{"compound": "Zn3CdGa2N2O4", "space_group": "P1, #1", "system": "uniaxially strained by +1.5% along [100]", "method": "DD-r2SCANH", "calculated smallest direct gap [eV]": 2.330}
{"compound": "Ca3In2As4", "space_group": "Pnnm, #58", "system": "(110)-oriented surface, top layer As, then In, Ca and As", "method": "r2SCAN+rVV10", "surface energy [J/m²]": 0.82}
{"compound": "MgHf2O5", "space_group": "Cmcm, #63", "system": "Cl substitutional on O (ClO), Wyckoff position 4c at (0, 0.77, 0.25), growth conditions giving the defect its lowest formation energy", "method": "r2SCAN with HSE06 band edges", "remark": "further charges may be stable", "formation energy with Fermi level in mid gap [eV]": -0.11}
{"compound": "Ag3IrAu2", "space_group": "P4/mmm, #123", "method": "PET-OMAD-S (machine-learned potential)", "lowest optical phonon at the zone centre (negative if imaginary) [cm⁻¹]": 42.71}
{"compound": "Ag2ZnGeS4", "space_group": "I-42m, #121", "method": "r2SCAN meta-GGA", "volume [Å³ per atom]": 21.4}
{"compound": "Fe2AsP3", "space_group": "Pm, #6", "method": "r2SCAN shifted to the HSE06 gap", "calculated onset above band gap [eV]": 0.54, "onset of direct absorption at 10 per μm [eV]": 2.26, "direct absorption at 589 nm [per μm]": 4.6, "efficiency of an ideal solar cell 0.5 μm thick by direct absorption [%]": 16.4}
{"compound": "trigonal Sb2Te(0001)/orthorhombic SiSe2(100)", "method": "r2SCAN+rVV10", "shortest distance across [Å]": 3.64, "interface dipole [eV]": 0.183}
{"compound": "Sr2Mg4Ga3Al", "space_group": "P-4m2", "method": "r2SCAN meta-GGA", "absorption of a small sphere in water (400 to 700 nm) [μm²/μm³]": 18, "absorption of a small sphere in water (700 to 1350 nm) [μm²/μm³]": 7.4}
{"compound": "C2H6AlF4N5", "space_group": "Fdd2, #43", "method": "r2SCAN+rVV10 shifted to the HSE06 gap", "onset of direct absorption at 1 per μm [eV]": 5.79, "calculated onset above band gap [eV]": 0.07, "onset of direct absorption at 10 per μm [eV]": 5.79, "direct absorption at 589 nm [per μm]": 0.00, "efficiency of an ideal solar cell 0.5 μm thick by direct absorption [%]": 0.0}
{"compound": "MgHg2Te3", "space_group": "Cmc21, #36", "method": "r2SCAN and r2SCAN+rVV10", "remark": "signs depend on the cell's orientation", "Pockels coefficient (r33) [pm/V]": -13.3, "Pockels coefficient (r23) [pm/V]": 6.24, "Pockels coefficient (r51) [pm/V]": 5.50, "Pockels coefficient (r42) [pm/V]": 5.21, "Pockels coefficient (r13) [pm/V]": 5.07}
{"compound": "ZrTi2O6", "space_group": "Cm", "system": "at 2.5 GPa", "method": "HSE06 hybrid DFT", "volume [Å³ per atom]": 11.3}
{"compound": "Ge2SeS", "space_group": "R3m, #160", "system": "p-type transport", "method": "HSE06 with spin–orbit coupling", "Seebeck coefficient at 300 K (doping 1e+18 per cm³) [μV/K]": 453, "Seebeck coefficient at 300 K (doping 1e+19 per cm³) [μV/K]": 258, "Seebeck coefficient at 300 K (doping 1e+20 per cm³) [μV/K]": 92, "Seebeck coefficient at 300 K (doping 1e+21 per cm³) [μV/K]": 19}
{"compound": "C15H11ClO", "space_group": "P-1, #2", "method": "r2SCAN+rVV10 shifted to the HSE06 gap", "onset of direct absorption at 1 per μm [eV]": 3.16, "calculated onset above band gap [eV]": 0.15, "onset of direct absorption at 10 per μm [eV]": 3.27, "direct absorption at 589 nm [per μm]": 0.00, "efficiency of an ideal solar cell 0.5 μm thick by direct absorption [%]": 3.2}
{"compound": "Ta2Ir", "space_group": "I4/mmm, #139", "system": "constrained to the Zr2Ir lattice", "method": "GGA-PBEsol", "resistivity times mean free path, ρλ (in the basal plane) [10⁻¹⁶ Ω m²]": 7.317, "resistivity times mean free path, ρλ (along c) [10⁻¹⁶ Ω m²]": 10.07}
{"compound": "Fr2PdO2", "space_group": "Immm, #71", "method": "r2SCAN meta-GGA", "energy above hull [meV/atom]": 113, "density [g/cm³]": 8.92, "formation energy with spin-orbit coupling [eV/atom]": -0.917}
{"compound": "Sb6O7(SO4)2", "space_group": "Ccc2, #37", "method": "r2SCAN meta-GGA", "electrons per atom (filled shells, Sb 5s)": 1.6, "band centre from the valence band top (filled shells, Sb 5s) [eV]": -5.77, "electrons per atom (filled shells, Sb 5p)": 1.4, "band centre from the valence band top (filled shells, Sb 5p) [eV]": -3.66, "electrons per atom (filled shells, O 2p)": 4.9, "band centre from the valence band top (filled shells, O 2p) [eV]": -3.31}